Computed values

Task: estimate the MACE-MPA-0+D3(BJ) (machine-learned potential) result for trigonal Li2NaTa3O9 (P-3m1, trigonal).
Answer: unit cell volume (15 atoms) 186.6 Å³

Q: What does GGA-PBEsol give for cubic Ba2MoWO6 (Fm-3m, cubic) (remark: doubtful)?
A: The volume of the conventional unit cell (40 atoms) is 522.0 Å³.

Task: estimate the MACE-MPA-0 (machine-learned potential) result for orthorhombic GaB4P4Sb (Imm2, orthorhombic).
Answer: conventional cell volume 288.6 Å³ and number of atoms in the cell 20

Q: What does GFN1-xTB (tight binding) give for Ag16SiGe (C2/m)?
A: The cell volume is 664.5 Å³, the number of formula units Z is 2 and the volume per atom is 18.46 Å³.

Task: estimate the PET-MAD-S 1.6 (machine-learned potential) result for tetragonal PdAl5 (I4/mcm, tetragonal).
Answer: cell volume V (Z = 4) 399.8 Å³

Task: estimate the LDA result for orthorhombic Ta3Nb3Pt2 (Pmm2, orthorhombic).
Answer: volume of the conventional unit cell 132.5 Å³, number of formula units Z 1 and volume per atom 16.57 Å³

Q: What does HSE03 give for hexagonal Li5Pd (P-62m, hexagonal)?
A: The unit cell volume (6 atoms) is 97.46 Å³.

Q: What does MACE-MPA-0 (machine-learned potential) give for Lu2GaAlO6 (R3)?
A: The unit-cell volume (hexagonal axes) is 343.9 Å³ and the number of formula units Z is 3.

Task: estimate the r2SCAN+rVV10 result for monoclinic C3H8O6P2Zn (P21/c, monoclinic).
Answer: unit cell volume (80 atoms) 759.2 Å³

Task: estimate the GGA-PBEsol result for cattierite (cobalt disulphide).
Answer: volume of the conventional unit cell (Z = 4) 157.0 Å³

Task: estimate the r2SCAN+D3(BJ) result for ZrTaNbWS8 (Cm).
Answer: cell volume (24 atoms) 474.3 Å³ and volume per atom 19.76 Å³

Task: estimate the r²SCAN result for tetragonal LaBeAs2 (P4/nmm, tetragonal).
Answer: conventional cell volume 162.5 Å³, number of formula units Z 2 and volume per atom 20.31 Å³

Q: What does GGA-PBEsol give for monoclinic MgCu2SiS2TeSe (Cc, monoclinic)?
A: The unit-cell volume is 685.5 Å³ and the number of atoms in the cell is 32.

Q: What does r2SCAN+rVV10 give for BeSiN2 (P-4m2)?
A: The volume of the unit cell (Z = 1) is 33.00 Å³ and the volume per atom is 8.250 Å³.

Q: What does HSE give for tetragonal CuGaSiSe4 (I-4, tetragonal)?
A: The unit cell volume (Z = 2) is 321.7 Å³.

Q: What does optB86b-vdW give for trigonal NbTeSe (P3m1, trigonal)?
A: The unit cell volume (3 atoms) is 71.91 Å³.